Computed values

formula  space group  functional  remark  result
ScNpF₈  P422, tetragonal  r2SCAN  -  cell volume 117.2 Å³; number of formula units Z 1; volume per atom 11.72 Å³
In2AlAs2Sb  Imm2  PBEsol  -  unit cell volume 341.2 Å³; number of formula units Z 2
AlMoO4  C2/m  r2SCAN  -  volume of the unit cell (Z = 4) 235.9 Å³
MgInB₄  P6/mmm, hexagonal  PET-MAD-S 1.6 (machine-learned potential)  doubtful: it relaxed to a cell whose proportions differ from the given one's by over 8%  unit cell volume (6 atoms) 63.74 Å³
Pd₂AgSn  Pmmm, orthorhombic  PET-MAD-S 1.6 (machine-learned potential)  -  conventional cell volume (16 atoms) 270.6 Å³
Rb₂K₂IrO₄  C2/m, monoclinic  r2SCAN  -  volume of the conventional unit cell (Z = 2) 359.3 Å³
Ir₃Si  I4/mcm, tetragonal  r2SCAN  -  volume of the conventional unit cell 219.4 Å³; number of atoms in the cell 16
BaY₂O₂  I4/mmm, tetragonal  LDA  -  unit-cell volume 263.2 Å³; number of formula units Z 2